Simulation summary

crystal & space group & functional & remark & result \\
\hline
LaHgGa2Al4 & P4/mmm & DFT-HSE06 & doubtful: it includes the strain energy of another functional's geometry & formation energy from the elements -0.28 eV/atom \\
CaNi$_{2}$Ga$_{2}$B & P4/mmm, #123 & DFT-r2SCAN & - & size of the Ni NMR quadrupolar coupling C$_{Q}$ 3.76 MHz; frequency of the uppermost Ni NQR line 2.00 MHz; gallium electric field gradient (V$_{zz}$) -1.11 ×10²¹ V/m²; (V$_{xx}$ − V$_{yy}$)/V$_{zz}$ at the Ga site 0.00; size of the Ga NMR quadrupolar coupling C$_{Q}$ 4.59 MHz; frequency of the uppermost Ga NQR line 2.30 MHz \\